Simulation summary

amorphous ZrO2, interstitial Li, mean over sites / DFT-r2SCAN (remark: the same calculation in HSE06 failed its lab check; a learned potential made the glass) / E(+1/0) - E$_{VBM}$ 3.74 eV
trigonal lead cadmium sulfide (PbCdS$_{2}$) (P3m1), fixed PbCdSe$_{2}$ cell / DFT-PBEsol (remark: doubtful) / harmonic mean of the directional hole effective masses 0.857 m_0
C14 VBe$_{2}$ (P6$_{3}$/mmc) / DFT-r2SCAN / Fermi-level density of states 0.53 per eV per atom
orthorhombic TbAsSe (Pnma), (100) face, outermost layer Se, subsurface Tb / DFT-r2SCAN / average surface stress (f$_{xx}$ + f$_{yy}$)/2 (positive in tension) 2.5 N/m
orthorhombic K$_{2}$NaIBr$_{2}$ (Immm) / DFT-r2SCAN / mean atomic volume 35.2 Å3/atom
Cr2HfZrTa2C6 (Pmn21), 2 + 2 superlattice / DFT-r2SCAN (remark: not the ground state) / magnetic moment per atom 0.40 μB per atom
tetragonal barium lutetium oxide (Ba$_{2}$Lu$_{2}$O$_{5}$) (P4/mmm) / DFT-PBEsol / E$_{form}$ -3.13 eV atom⁻¹
CuNi3O4 (Cmmm) / r2SCAN+U and HSE06 / highest LO frequency of the IR-active modes 612 cm^-1
monoclinic thallium molybdenum oxide (Tl$_{3}$Mo$_{10}$O$_{30}$) (C2/m) / r2SCAN+U / net spin moment μ$_{S}$ from a spin-orbit calculation 1.00 μB per formula unit
SnZnSe2 (P63mc), sheet, 1 layer / rVV10 / cleavage energy 0.35 J/m2
monoclinic tin(II) orthophosphate (C2/c) / DFT-HSE06 / calculated E$_{gap}$ 3.39 eV
GdRuC2 (Cmcm) / DFT-r2SCAN / magnetisation μ$_{0M}$ 1.51 T / spin polarization at the Fermi level 1 %
Ca3MnO4 (C2/m) / DFT-HSE06 / optical dielectric constant 3.59 / index of refraction (n) 1.90 / birefringence 0.011 / R (below E$_{g}$) 0.096 / electronic polarizability volume 11.5 Å³ per formula unit
triclinic NaNpH$_{2}$Cl$_{8}$ (P-1) / r2SCAN+rVV10 / V$_{zz}$ at the Na nucleus -0.20 ×10²¹ V/m² / asymmetry parameter of the electric field gradient at Na 0.38 / unsigned quadrupole coupling constant (QCC) of Na 0.504 MHz / highest NQR transition frequency for Na 0.258 MHz / V$_{zz}$ at the H nucleus 2.38 ×10²¹ V/m² / asymmetry parameter of the electric field gradient at H 0.02
triclinic BaMn$_{2}$(P$_{2}$O$_{7}$)$_{2}$ (P-1), temperature: 300 K / r2SCAN+U / lattice thermal conductivity 3.0 W/mK / phonon thermal conductivity of the isotopically pure crystal 3.0 W/mK / lattice thermal conductivity at a grain size of 100 nm 2.4 W/mK / phononic thermal diffusivity 1.5 mm²/s / isochoric heat capacity Cv 2.00 MJ/(m³ K) / heat-capacity-weighted mean anharmonic linewidth relative to frequency (%) 1.6
TiZrSe2Te2 (C2/m) / PBEsol+DMFT / largest long-lived d-shell local moment in the paramagnetic state 0.101 Bohr magnetons / largest instantaneous d-shell magnetic moment 1.510 Bohr magnetons / quasiparticle mass enhancement 1/Z 1.094
orthorhombic intermetallic Sr$_{2}$Pd$_{2}$Pt (Immm) / DFT-r2SCAN (remark: metallic, and in good metals electrons carry most of the heat) / Pugh's ductility index (B/G) 2.65 / speed of sound (longitudinal) 3.68 km/s / shear sound velocity 1.84 km/s / Debye sound velocity v$_{D}$ 2.07 km/s / T$_{Debye}$ 216 K / glass limit of κ$_{lat}$ 0.50 W/mK
tetragonal intermetallic Ca$_{5}$Mg$_{4}$In$_{4}$ (I4/m) / DFT-r2SCAN / Fermi-level density of states 0.57 per eV per atom
monoclinic C$_{2}$F$_{6}$Se (P2$_{1}$/m), pressure: 3 GPa / HSE06+D3(BJ) / calculated E$_{gap}$ 4.27 eV
monoclinic zirconium tantalum iridium silicide (ZrTa$_{3}$Ir$_{4}$Si$_{4}$) (Pm), substitutional Mn impurity at the Ta site (next to 6 Ir, 5 Si and 4 Ta), on 1 of 6 sublattice sites / DFT-r2SCAN / lattice parameter a 6.410 Å / lattice constant b 3.840 Å / lattice constant c 7.290 Å / ⟨d$_{NN}$⟩ (dopant site, 15-fold coordination) 2.953 Å / ΔV/V (per-atom volumes) -0.187 %
71.3HfO$_{2}$–17Lu$_{2}$O$_{3}$–11.7SiO$_{2}$ glass (mol%) / DFT-r2SCAN (remark: a learned potential made the glass) / static dielectric constant 15.577
tetragonal palladium platinum sulfide (Pd$_{3}$PtS$_{4}$) (P4$_{2}$/m), electrons / HSE06 + SOC / peak relaxation-time-normalized power factor at 300 K with S at least 100 μV K⁻¹ in absolute value 3.6 ×10¹⁰ W/(m K² s) / peak relaxation-time-normalized power factor at 600 K with S at least 100 μV K⁻¹ in absolute value 18 ×10¹⁰ W/(m K² s)
monoclinic BYF (C2/m), temperature: 600 K / DFT-r2SCAN / lattice thermal conductivity along the a axis within a single 100 nm grain 1.6 W/mK / κ$_{L}$ along b in a single 100 nm grain 1.4 W/mK / intragranular κ$_{lat}$ along the c axis (grain size 100 nm) 1.7 W/mK
Hf3B4 (Immm), at 15 GPa / DFT (LDA) / calculated E$_{gap}$ 0.00 eV